First-principles data

r2SCAN run on IrMg2CuO6 (P2_1/c), 193Ir Mössbauer spectrum finished: Ir isomer shift relative to Ir metal = 0.67 mm/s
r2SCAN run on IrRu5Sc6 (Immm), 193Ir Mössbauer spectrum finished: Ir isomer shift relative to Ir metal = 1.36 mm/s
r2SCAN run on Al3Cu2IrSc3 (P-62m), 193Ir Mössbauer spectrum finished: Ir isomer shift relative to Ir metal = 1.37 mm/s
r2SCAN run on V9Ir (C2/m), 193Ir Mössbauer spectrum finished: Ir isomer shift relative to Ir metal = 2.20 mm/s
r2SCAN+rVV10 run on IrSr2SbN (P4/mmm), 193Ir Mössbauer spectrum finished: Ir isomer shift relative to Ir metal = 1.98 mm/s
r2SCAN run on Ir2CrTi3 (Cmmm), 193Ir Mössbauer spectrum finished: Ir isomer shift relative to Ir metal = 1.54 mm/s
r2SCAN run on IrNi4Ti (F-43m), 193Ir Mössbauer spectrum finished: Ir isomer shift relative to Ir metal = 0.40 mm/s, iridium quadrupole splitting Δ = 0.00 mm/s
r2SCAN run on IrNi3Y3 (Cmcm), 193Ir Mössbauer spectrum finished: Ir isomer shift relative to Ir metal = 1.47 mm/s
r2SCAN run on Ba2RhIr (Amm2), 193Ir Mössbauer spectrum finished: Ir isomer shift relative to Ir metal = 2.47 mm/s
r2SCAN run on IrSc2Ge3 (Cm), 193Ir Mössbauer spectrum finished: Ir isomer shift relative to Ir metal = 0.43 mm/s
r2SCAN run on Ga3IrHf4 (Pmm2), 193Ir Mössbauer spectrum finished: Ir isomer shift relative to Ir metal = 2.23 mm/s
r2SCAN run on IrBa3C4 (C2/m), 193Ir Mössbauer spectrum finished: Ir isomer shift relative to Ir metal = 1.46 mm/s
r2SCAN run on IrRhNiZr (Pmmm), 193Ir Mössbauer spectrum finished: Ir isomer shift relative to Ir metal = 1.02 mm/s
r2SCAN run on Zr2Ir2Ga (Immm), 193Ir Mössbauer spectrum finished: Ir isomer shift relative to Ir metal = 1.28 mm/s
r2SCAN run on Al3IrBa (Pm-3m), 193Ir Mössbauer spectrum finished: Ir isomer shift relative to Ir metal = 0.61 mm/s, iridium quadrupole splitting Δ = 0.00 mm/s
r2SCAN run on IrNi3La2 (R-3m), 193Ir Mössbauer spectrum finished: Ir isomer shift relative to Ir metal = 1.50 mm/s
r2SCAN run on UNpFeIr (F-43m), 193Ir Mössbauer spectrum finished: Ir isomer shift relative to Ir metal = 1.46 mm/s, iridium quadrupole splitting Δ = 0.00 mm/s
r2SCAN run on Ir3Rh3Ni (P6_3/m), 193Ir Mössbauer spectrum finished: Ir isomer shift relative to Ir metal = 0.46 mm/s
r2SCAN run on Al2Cu2IrNiTi2 (P-4m2), 193Ir Mössbauer spectrum finished: Ir isomer shift relative to Ir metal = 1.44 mm/s
r2SCAN run on IrNiCrMo (Pmmm), 193Ir Mössbauer spectrum finished: Ir isomer shift relative to Ir metal = 1.54 mm/s
r2SCAN run on NiRh4Ir (Cmc21), 193Ir Mössbauer spectrum finished: Ir isomer shift relative to Ir metal = 0.73 mm/s
r2SCAN run on IrMg4Y9 (P6_3/mmc), 193Ir Mössbauer spectrum finished: Ir isomer shift relative to Ir metal = 2.78 mm/s